{"formula": "Bi14Mo5O36", "sg": "C2", "xc": "DFT-r2SCAN", "elastic stiffness C44 [GPa]": 40.7, "elastic stiffness C55 [GPa]": 36.8, "elastic stiffness C66 [GPa]": 21.8, "elastic stiffness C15 [GPa]": 7.1, "elastic stiffness C25 [GPa]": 3.0, "elastic stiffness C35 [GPa]": 2.4}
{"formula": "monoclinic Y2ScZrP4", "sg": "P2/m", "xc": "DFT-r2SCAN", "elastic stiffness C11 [GPa]": 198, "elastic stiffness C12 [GPa]": 51.4, "elastic stiffness C13 [GPa]": 67.4, "elastic stiffness C22 [GPa]": 199, "elastic stiffness C23 [GPa]": 67.2, "elastic stiffness C33 [GPa]": 185}
{"formula": "trigonal Ta3Cr8In", "sg": "P3m1", "xc": "DFT-r2SCAN", "elastic stiffness C11 [GPa]": 375, "elastic stiffness C12 [GPa]": 176, "elastic stiffness C13 [GPa]": 165, "elastic stiffness C33 [GPa]": 388, "elastic stiffness C44 [GPa]": 75.1, "elastic stiffness C14 [GPa]": 2.6}
{"formula": "tetragonal Ta5Ga3", "sg": "I4/mcm", "xc": "DFT-r2SCAN", "elastic stiffness C11 [GPa]": 372, "elastic stiffness C12 [GPa]": 100, "elastic stiffness C13 [GPa]": 136, "elastic stiffness C33 [GPa]": 303, "elastic stiffness C44 [GPa]": 107, "elastic stiffness C66 [GPa]": 114}
{"formula": "tetragonal Ag2AuS2", "sg": "I4/mmm", "xc": "r²SCAN+rVV10", "elastic stiffness C11 [GPa]": 122, "elastic stiffness C12 [GPa]": 92.1, "elastic stiffness C13 [GPa]": 22.6, "elastic stiffness C33 [GPa]": 85.9, "elastic stiffness C44 [GPa]": 2.6, "elastic stiffness C66 [GPa]": 40.0}
{"formula": "Ca8Pt2Ag", "sg": "Cm", "xc": "DFT-r2SCAN", "elastic stiffness C44 [GPa]": 12.3, "elastic stiffness C55 [GPa]": 13.7, "elastic stiffness C15 [GPa]": -4.3, "elastic stiffness C25 [GPa]": -0.2, "elastic stiffness C35 [GPa]": 3.6}
{"formula": "Ca2Au3Al2", "sg": "Cmcm", "xc": "DFT-r2SCAN", "elastic stiffness C44 [GPa]": 13.7, "elastic stiffness C55 [GPa]": 52.8, "elastic stiffness C66 [GPa]": 5.6}
{"formula": "monoclinic SrTeO3·H2O", "sg": "P21/c", "xc": "r²SCAN+rVV10", "elastic stiffness C44 [GPa]": 12.2, "elastic stiffness C55 [GPa]": 23.9, "elastic stiffness C66 [GPa]": 10.3, "elastic stiffness C15 [GPa]": -2.3, "elastic stiffness C25 [GPa]": -5.6, "elastic stiffness C35 [GPa]": 6.0}
{"formula": "monoclinic Ca2FeTa2O8", "sg": "C2/c", "xc": "r²SCAN+U", "elastic stiffness C44 [GPa]": 62.4, "elastic stiffness C55 [GPa]": 50.0, "elastic stiffness C66 [GPa]": 32.4, "elastic stiffness C15 [GPa]": 23.8, "elastic stiffness C25 [GPa]": -0.4, "elastic stiffness C35 [GPa]": 29.0}
{"formula": "PrNi2In", "sg": "Pmma", "xc": "DFT-r2SCAN", "elastic stiffness C11 [GPa]": 156, "elastic stiffness C12 [GPa]": 67.0, "elastic stiffness C13 [GPa]": 36.6, "elastic stiffness C22 [GPa]": 152, "elastic stiffness C23 [GPa]": 69.3, "elastic stiffness C33 [GPa]": 143}
{"formula": "monoclinic Y7ScO12", "sg": "C2/c", "xc": "DFT-r2SCAN", "elastic stiffness C46 [GPa]": 0.3}
{"formula": "monoclinic Mg7Zn3", "sg": "C2/m", "xc": "DFT-r2SCAN", "elastic stiffness C11 [GPa]": 65.8, "elastic stiffness C12 [GPa]": 41.6, "elastic stiffness C13 [GPa]": 34.7, "elastic stiffness C22 [GPa]": 88.6, "elastic stiffness C23 [GPa]": 24.8, "elastic stiffness C33 [GPa]": 68.5}
{"formula": "monoclinic LiGaSeS", "sg": "Cc", "xc": "DFT-r2SCAN", "elastic stiffness C46 [GPa]": -1.2}
{"formula": "triclinic C6H4O2N2", "sg": "P-1", "xc": "r²SCAN+rVV10", "elastic stiffness C24 [GPa]": -1.8, "elastic stiffness C25 [GPa]": -0.1, "elastic stiffness C26 [GPa]": -0.6, "elastic stiffness C34 [GPa]": 12.2, "elastic stiffness C35 [GPa]": -0.4, "elastic stiffness C36 [GPa]": 0.4}
{"formula": "triclinic C18H20N2Se2", "sg": "P-1", "xc": "r²SCAN+rVV10", "elastic stiffness C11 [GPa]": 17.4, "elastic stiffness C12 [GPa]": 7.8, "elastic stiffness C13 [GPa]": 13.4, "elastic stiffness C22 [GPa]": 20.6, "elastic stiffness C23 [GPa]": 7.6, "elastic stiffness C33 [GPa]": 22.7}
{"formula": "monoclinic Ba2Y(BO3)2Cl", "sg": "P21/m", "xc": "DFT-r2SCAN", "elastic stiffness C46 [GPa]": -18.1}
{"formula": "tetragonal Ba2RuZnN", "sg": "P4/mmm", "xc": "r²SCAN+rVV10", "elastic stiffness C11 [GPa]": 105, "elastic stiffness C12 [GPa]": 14.0, "elastic stiffness C13 [GPa]": 26.9, "elastic stiffness C33 [GPa]": 278, "elastic stiffness C44 [GPa]": 21.4, "elastic stiffness C66 [GPa]": 10.7}
{"formula": "Ca4PtGa3", "sg": "Pmm2", "xc": "DFT-r2SCAN", "elastic stiffness C44 [GPa]": 25.3, "elastic stiffness C55 [GPa]": 25.4, "elastic stiffness C66 [GPa]": 32.6}
{"formula": "monoclinic Nd4Al2O9", "sg": "P21/c", "xc": "DFT-r2SCAN", "elastic stiffness C46 [GPa]": 2.4}
{"formula": "VMoNi2", "sg": "P4/mmm", "xc": "DFT-r2SCAN", "elastic stiffness C11 [GPa]": 302, "elastic stiffness C12 [GPa]": 243, "elastic stiffness C13 [GPa]": 177, "elastic stiffness C33 [GPa]": 371, "elastic stiffness C44 [GPa]": 152, "elastic stiffness C66 [GPa]": 169}
{"formula": "ScRuRh2B", "sg": "P4/mmm", "xc": "DFT-r2SCAN", "elastic stiffness C11 [GPa]": 449, "elastic stiffness C12 [GPa]": 106, "elastic stiffness C13 [GPa]": 101, "elastic stiffness C33 [GPa]": 456, "elastic stiffness C44 [GPa]": 102, "elastic stiffness C66 [GPa]": 94.7}
{"formula": "tetragonal SrAu4Cd2", "sg": "I4/mmm", "xc": "DFT-r2SCAN", "elastic stiffness C11 [GPa]": 133, "elastic stiffness C12 [GPa]": 75.9, "elastic stiffness C13 [GPa]": 58.1, "elastic stiffness C33 [GPa]": 136, "elastic stiffness C44 [GPa]": 17.4, "elastic stiffness C66 [GPa]": 23.1}
{"formula": "triclinic C6H6KLiO7", "sg": "P-1", "xc": "r²SCAN+rVV10", "elastic stiffness C11 [GPa]": 74.6, "elastic stiffness C12 [GPa]": 48.4, "elastic stiffness C13 [GPa]": 13.6, "elastic stiffness C22 [GPa]": 63.3, "elastic stiffness C23 [GPa]": 16.5, "elastic stiffness C33 [GPa]": 40.5}
{"formula": "triclinic RbCdGeAs2", "sg": "P-1", "xc": "r²SCAN+rVV10", "elastic stiffness C44 [GPa]": 22.7, "elastic stiffness C55 [GPa]": 15.4, "elastic stiffness C66 [GPa]": 19.2, "elastic stiffness C14 [GPa]": -0.4, "elastic stiffness C15 [GPa]": 2.7, "elastic stiffness C16 [GPa]": -1.5}